Calculated properties

compound & symmetry & theory & result \\
\hline
orthorhombic KCO$_2$ & Pbam, no. 55 & PET-OMat-S (machine-learned potential) & cell volume V 241.0 Å³; number of atoms in the cell 16 \\
NaSc2CuO4 & C2/m & WC & cell volume V 190.1 Å³; number of atoms in the cell 16 \\
cubic Ba$_3$InO & Pm-3m, no. 221 & DFT-PBEsol & cell volume V 159.0 Å³; number of atoms in the cell 5 \\
hexagonal Sr$_3$ZnAl$_3$Si$_2$ & P-62m, no. 189 & DFT-r2SCAN & cell volume V 208.9 Å³; number of formula units Z 1 \\
BaGa4 & I4/mmm & DFT-PBEsol & cell volume V 217.4 Å³; number of formula units Z 2 \\
trigonal GaAl$_2$Sb$_3$ & P-3m1, no. 164 & vdW-DF2 & cell volume V (Z = 2) 375.4 Å³ \\
rhombohedral KNa$_2$Sb & R3m, no. 160 & DFT-PBEsol & cell volume V (hexagonal axes) 428.6 Å³; number of atoms in the cell 12; volume per atom 35.72 Å³ \\
orthorhombic SrIrIn & Pnma, no. 62 & DFT (LDA) & cell volume V (Z = 4) 270.3 Å³ \\
Hf4WSe6Te4 & P3m1 & r²SCAN+rVV10 & cell volume V (15 atoms) 396.1 Å³; volume per atom 26.40 Å³ \\
trigonal TaNb$_6$VC$_4$ & P3m1, no. 156 & DFT-HSE06 & cell volume V (12 atoms) 161.7 Å³ \\
tetragonal HfTaGe & I4/mmm, no. 139 & DFT-r2SCAN & cell volume V 218.7 Å³; number of atoms in the cell 12; volume per atom 18.23 Å³ \\
tetragonal CrIr$_2$Zn & P4/mmm, no. 123 & PET-OMat-S (machine-learned potential) & cell volume V (4 atoms) 54.67 Å³ \\
orthorhombic Er$_6$Ni$_2$Sn & Immm, no. 71 & DFT-PBE & cell volume V (36 atoms) 887.0 Å³ \\
monoclinic Al$_2$B$_4$NAs$_5$ & Cm, no. 8 & DFT-r2SCAN & cell volume V (24 atoms) 362.4 Å³ \\
monoclinic RbBr$_2$ & C2/m, no. 12 & DFT-PBEsol & cell volume V 468.1 Å³; number of atoms in the cell 12 \\
tetragonal TaIr$_4$Al$_5$ & P4/mmm, no. 123 & HSEsol & cell volume V (10 atoms) 137.1 Å³ \\
orthorhombic MgCdHg$_2$Se$_4$ & Pmm2, no. 25 & DFT-r2SCAN & cell volume V (8 atoms) 228.5 Å³ \\
tetragonal Hf$_2$Nb$_2$In & I4/mmm, no. 139 & HSE12+SOC & cell volume V (Z = 2) 203.4 Å³ \\
rocksalt ZnO & - & PET-MAD-S 1.6+D3(BJ) (machine-learned potential) & cell volume V (8 atoms) 76.53 Å³ \\
cubic BaTiO3 & Pm-3m & AM05 & cell volume V (5 atoms) 63.05 Å³ \\
wurtzite HgSe & P63mc & DFT-PBEsol & cell volume V 116.4 Å³; number of formula units Z 2 \\
tetragonal MoOI$_4$ & I4/m, no. 87 & DFT (LDA) & cell volume V 327.5 Å³; number of atoms in the cell 12 \\
KCuAgBiCl6 & R3 & DFT-PBEsol & cell volume V (hexagonal axes, 30 atoms) 866.1 Å³ \\
cubic Ta$_4$C$_3$N & Pm-3m, no. 221 & DFT-r2SCAN & cell volume V (Z = 1) 87.84 Å³; volume per atom 10.98 Å³ \\
cubic Rh$_3$Ga & Pm-3m, no. 221 & DFT-PBEsol & cell volume V 54.42 Å³; number of atoms in the cell 4 \\
tetragonal NaFe$_4$Sb$_{12}$ & P4/mmm, no. 123 & DFT-r2SCAN & cell volume V (Z = 1) 462.6 Å³ \\
rhombohedral TlNi$_3$AlO$_8$ & R-3m, no. 166 & DFT-r2SCAN & cell volume V (hexagonal axes, 39 atoms) 545.6 Å³ \\
cubic Ba$_2$InAsO$_6$ & Fm-3m, no. 225 & LAK & cell volume V 541.3 Å³; number of formula units Z 4 \\
trigonal Ge$_5$Si & P-3m1, no. 164 & DFT-PBEsol & cell volume V 267.1 Å³; number of formula units Z 2 \\
hexagonal Er$_3$Pd$_2$Al$_3$Ge & P-62m, no. 189 & DFT-PBE & cell volume V (Z = 1) 180.3 Å³ \\
hexagonal SiGe & P6$_3$mc, no. 186 & SevenNet-0 (machine-learned potential) & cell volume V 175.4 Å³; number of formula units Z 4; volume per atom 21.93 Å³ \\
cubic YCo$_4$Sn$_{12}$ & Im-3, no. 204 & DFT-r2SCAN & cell volume V 768.7 Å³; number of formula units Z 2; volume per atom 22.61 Å³ \\